| formula | symmetry | theory | N(EF) with SOC [per eV per atom] |
|---|---|---|---|
| AuTaTi2C | P4/mmm, #123 | r2SCAN | 0.76 |